DFT results

## KMgPCl6 (No. 149), +3.6% biaxial strain in the (10-10) plane
vdW-DF3-opt1 results
E(ε) − E(0): 6.356 meV per atom
average in-plane normal stress (+ tensile, − compressive): 1.044 GPa

## MgZnBiSbN4 (No. 7), -1% biaxial strain in the (001) plane
PET-OMat-S (machine-learned potential) results
E(ε) − E(0): 0.548 meV per atom
average in-plane normal stress (+ tensile, − compressive): -0.608 GPa

## rocksaline MgMoN2, -1% uniaxial strain along [0001]
PBEsol results
E(ε) − E(0): 1.694 meV per atom
uniaxial stress (tension positive): -5.181 GPa

## ZnS (zinc sulfide) (No. 160), +3% biaxial strain in the (0001) plane
r2SCAN results
E(ε) − E(0): 16.81 meV per atom
average in-plane normal stress (+ tensile, − compressive): 4.397 GPa

## FePt6Ni intermetallic (No. 123), +2% biaxial strain in the (001) plane, other dimensions held
EAM (force field) results
E(ε) − E(0): 19.55 meV per atom
average in-plane normal stress (+ tensile, − compressive): 10.84 GPa

## orthorhombic Ta3N5, -1.5% uniaxial strain along [001]
r2SCAN results
E(ε) − E(0): 3.289 meV per atom
uniaxial stress (tension positive): -5.323 GPa

## cubic HgTe (No. 216), +1% uniaxial strain along [111]
PBEsol results
E(ε) − E(0): 0.555 meV per atom
uniaxial stress (tension positive): 0.530 GPa

## Hf2SnSe6 (hafnium tin selenide) (No. 164), +1% biaxial strain in the (0001) plane
rVV10 results
E(ε) − E(0): 1.994 meV per atom
average in-plane normal stress (+ tensile, − compressive): 1.193 GPa